First-principles data

## fluorite-type PtGa2 (Fm-3m), on the lattice of PtAl2
LAK results
DOS near E_F (about ±0.2 eV): 0.344 states/eV per atom
average v_F: 11.56 10⁵ m/s

## Mg2VO3 (Imm2), element: V
PBEsol+U+V results
average Hubbard interaction ⟨U⟩ by the linear-response (LR) method: 5.94 eV
average intersite interaction V with the ligands from linear-response theory: 0.82 eV
d character of the VBM (PBEsol+U+V): 76 %

## Th3Ir3Pd2 (Cmcm)
PET-MAD, harmonic (on a structure that the potential relaxed and DFT didn't) results
frequency of the softest zone-centre optic mode with a machine-learning interatomic potential (negative when imaginary): 20 cm^-1
MLIP highest zone-center phonon frequency without the non-analytical correction: 164 cm^-1
phonon ω_min over cell-doubling q (ML potential, < 0 if imaginary): 8 cm^-1
largest imaginary phonon frequency from a machine-learning potential (given as negative, 0 if none): 0 cm^-1
phonon ω_max (MLIP): 184 cm^-1
average phonon frequency from a machine-learning interatomic potential: 100 cm^-1

## ZnSiSbAs (Cc)
r²SCAN+rVV10 results
mass per unit volume: 5.01 g/cc
energy relative to competing phases: 38 meV atom⁻¹
cohesive energy per atom: 3.21 eV atom⁻¹

## YSbTe4 (P4/nmm), wavelength: 850, thickness: 10
r2SCAN results
lowest principal plasma energy: 0.69 eV
reflectance at 850 nm: 76 %
plasmonic figure of merit −ε′/ε″ at 850 nm: 1.87
L* value: 82
red–green coordinate a*: 1
color coordinate b*: 13

## NdIrPt2Be2 (Cccm)
r²SCAN+rVV10 results
mass per unit volume: 13.77 g/cc
energy relative to competing phases: 6 meV atom⁻¹
D(E_F): 0.34 per eV per atom

## KZnAs (P63/mmc)
PBE results
calculated minimum direct band gap: 0.460 eV

## Hf3Mo3SiSb2 (P-62m)
r2SCAN results
mass per unit volume: 11.03 g/cc
cohesive energy per atom: 5.60 eV atom⁻¹
D(E_F): 0.497 per eV per atom

## (0 0 1)-oriented Pt4AgGe surface (P-1)
RPBE results
ΔE_O (RPBE): 2.40 eV
ΔE_OOH* (RPBE): 4.37 eV
E_ads(O) − E_ads(OOH) (RPBE): -1.97 eV

## α-lead tin fluoride
r²SCAN+rVV10 results
mass per unit volume: 7.12 g/cc
energy relative to competing phases: -6 meV atom⁻¹
cohesive energy per atom: 4.21 eV atom⁻¹
measured: density = 6.57 g/cm³ (tetragonal, X-ray density)

## 3C-SiC (F-43m), +1% biaxial strain in the (111) plane
PBEsol results
low-frequency dielectric constant: 10.5
measured: unstrained SiC (3C, F-43m): static permittivity = 10

## TaMo2 (P-3m1)
PET-MAD-S 1.6 (machine-learned potential) results
minimum optical phonon frequency ω_min at the Γ point (imaginary modes negative): 131.6 cm^-1

## LiNi2Ge (Fm-3m), using the LiNi2Sn cell parameters
PBEsol results
net spin moment: 0.00 Bohr magnetons per atom

## Hg2SnSe4 (Pmn21)
HSE06 results
ΔE_f: -0.35 eV atom⁻¹

## CsAu (Pm-3m), -3.6% uniaxial strain along [001]
PBE+D3(BJ) results
electron band mass: 0.24 m₀

## alpha-MnTe (P63/mmc)
HSE06 results
net spin moment: 0.00 Bohr magnetons per atom